formula & space group & functional & energy spacing of the two uppermost valence bands [eV] \\
\hline
orthorhombic C18H10N2SSe & Pmn2_1 & r2SCAN+rVV10 & 0.00 \\